Calculated properties

r2SCAN shifted to the HSE06 gap predicts that stannite-type Ag2FeS4Sn has a calculated onset above band gap of 0.00 eV, an onset of direct absorption at 10 per μm of 2.21 eV, a direct absorption at 589 nm of 7.7 per μm and an efficiency of an ideal solar cell 0.5 μm thick by direct absorption of 28.3 %. r2SCAN+rVV10 shifted to the HSE06 gap predicts that tetragonal potassium gadolinium telluride KGdTe4 (space group P4/nbm, No. 125) has a calculated onset above band gap of 0.97 eV, an onset of direct absorption at 10 per μm of 1.87 eV, a direct absorption at 589 nm of 19 per μm and an efficiency of an ideal solar cell 0.5 μm thick by direct absorption of 11.1 %. r2SCAN+rVV10 shifted to the HSE06 gap gives monoclinic AsHSi (space group Pm, No. 6) a calculated onset above band gap of 0.65 eV, an onset of direct absorption at 10 per μm of 3.71 eV, a direct absorption at 589 nm of 0.00 per μm and an efficiency of an ideal solar cell 0.5 μm thick by direct absorption of 5.3 %. r2SCAN+U shifted to the HSE06 gap predicts that trigonal As2FeK3O6 (space group P-3m1, No. 164) has a calculated onset above band gap of 0.23 eV, an onset of direct absorption at 10 per μm of 3.27 eV, a direct absorption at 589 nm of 0.00 per μm and an efficiency of an ideal solar cell 0.5 μm thick by direct absorption of 6.7 %. r2SCAN+rVV10 shifted to the HSE06 gap gives tetragonal HgK2SiTe4 (space group I-42m, No. 121) a calculated onset above band gap of 0.31 eV, an onset of direct absorption at 10 per μm of 2.35 eV, a direct absorption at 589 nm of 6.7 per μm and an efficiency of an ideal solar cell 0.5 μm thick by direct absorption of 23.8 %. r2SCAN+U shifted to the HSE06 gap gives monoclinic lithium thallium nickel oxide Li3Tl2NiO6 (space group C2/m, No. 12) a calculated onset above band gap of 0.23 eV, an onset of direct absorption at 10 per μm of 3.10 eV, a direct absorption at 589 nm of 0.00 per μm and an efficiency of an ideal solar cell 0.5 μm thick by direct absorption of 12.1 %. r2SCAN shifted to the HSE06 gap gives hexagonal neodymium nickel gallium selenide Nd3NiGaSe7 (space group P6_3, No. 173) (remark: 4f levels left out) a calculated onset above band gap of 0.12 eV, an onset of direct absorption at 10 per μm of 2.48 eV, a direct absorption at 589 nm of 0.00 per μm and an efficiency of an ideal solar cell 0.5 μm thick by direct absorption of 13.8 %. r2SCAN shifted to the HSE06 gap gives tetragonal copper bismuth oxide (space group I4/mmm, No. 139) a calculated onset above band gap of 0.10 eV, an onset of direct absorption at 10 per μm of 2.77 eV, a direct absorption at 589 nm of 0.00 per μm and an efficiency of an ideal solar cell 0.5 μm thick by direct absorption of 18.0 %. r2SCAN+rVV10 shifted to the HSE06 gap gives monoclinic rubidium chromium plutonium selenide Rb3Cr2PuSe6 (space group C2/m, No. 12) a calculated onset above band gap of 0.48 eV, an onset of direct absorption at 10 per μm of 2.13 eV, a direct absorption at 589 nm of 9.9 per μm and an efficiency of an ideal solar cell 0.5 μm thick by direct absorption of 17.9 %. r2SCAN+rVV10 shifted to the HSE06 gap gives monoclinic yttrium copper tin selenide YCuSnSe3 (space group P2_1/m, No. 11) a calculated onset above band gap of 0.47 eV, an onset of direct absorption at 10 per μm of 2.50 eV, a direct absorption at 589 nm of 0.82 per μm and an efficiency of an ideal solar cell 0.5 μm thick by direct absorption of 17.7 %. r2SCAN shifted to the HSE06 gap predicts that monoclinic sodium calcium neptunium sulfide Na3Ca2NpS6 (space group C2/m, No. 12) has a calculated onset above band gap of 0.11 eV, an onset of direct absorption at 10 per μm of 2.74 eV, a direct absorption at 589 nm of 1.6 per μm and an efficiency of an ideal solar cell 0.5 μm thick by direct absorption of 19.8 %. r2SCAN shifted to the HSE06 gap predicts that tetragonal copper cadmium oxide Cu2CdO4 (space group I4_1/a, No. 88) has a calculated onset above band gap of 0.32 eV, an onset of direct absorption at 10 per μm of 2.59 eV, a direct absorption at 589 nm of 1.9 per μm and an efficiency of an ideal solar cell 0.5 μm thick by direct absorption of 20.1 %.